compound & space group & case & method & result \\
\hline
HfPaSe4 & No. 10 & - & DFT (r2SCAN) & density 6.85 g/cm³; energy above competing phases 58 meV/atom; cohesive energy 5.35 eV/atom; states at Fermi level 0.42 per eV per atom \\
Cs5GdO4 & Cmc21 & - & DFT (r2SCAN) & density 4.98 g/cm³; energy above competing phases -2 meV/atom; cohesive energy 3.67 eV/atom \\
KPt4BAs2 & P4/mmm & no spin & DFT (r2SCAN) & density 10.84 g/cm³; cohesive energy 4.81 eV/atom; states at Fermi level 0.235 per eV per atom \\
CaBa & No. 221 & - & DFT (r2SCAN) & density 2.69 g/cm³; cohesive energy 2.01 eV/atom; states at Fermi level 1.74 per eV per atom \\
Rb2Ge2O3 & No. 166 & - & r²SCAN+rVV10 & density 4.31 g/cm³; energy above competing phases 73 meV/atom; cohesive energy 4.22 eV/atom \\
LaNaO2 & No. 166 & - & DFT (r2SCAN) & density 5.00 g/cm³; energy above competing phases 49 meV/atom; cohesive energy 5.51 eV/atom \\
LiSrCa & I4mm & - & DFT (r2SCAN) & density 1.85 g/cm³; energy above competing phases 29 meV/atom; cohesive energy 1.80 eV/atom; states at Fermi level 0.94 per eV per atom \\
Re2WMg2O12 & No. 60 & - & DFT (r2SCAN) & density 4.56 g/cm³; energy above competing phases 29 meV/atom; cohesive energy 5.80 eV/atom \\
Pd3Na8As & No. 166 & NSP calculation & DFT (r2SCAN) & density 3.39 g/cm³; cohesive energy 2.18 eV/atom; states at Fermi level 0.375 per eV per atom \\
KAgAc2Se4 & R-3m & - & DFT (r2SCAN) & density 6.02 g/cm³; cohesive energy 4.34 eV/atom \\
CsCl-type AuSc & - & - & DFT (r2SCAN) & density 10.37 g/cm³; energy above competing phases -51 meV/atom; cohesive energy 4.58 eV/atom; states at Fermi level 0.59 per eV per atom \\
CoLiNa2F6 & No. 87 & - & r²SCAN+U & density 3.57 g/cm³; energy above competing phases 13 meV/atom \\
Na6NHBr2 & No. 225 & - & DFT (r2SCAN) & density 2.43 g/cm³; energy above competing phases 162 meV/atom; cohesive energy 2.28 eV/atom \\
KSnF3 & R3c & - & r²SCAN+rVV10 & density 3.80 g/cm³; energy above competing phases 50 meV/atom; cohesive energy 4.11 eV/atom \\
Bi2TeO6 & No. 14 & - & r²SCAN+D4 & density 9.04 g/cm³; energy above competing phases -28 meV/atom \\
Ta2SrBaO6 & No. 225 & - & DFT (r2SCAN) & density 8.46 g/cm³; cohesive energy 6.81 eV/atom; states at Fermi level 0.225 per eV per atom \\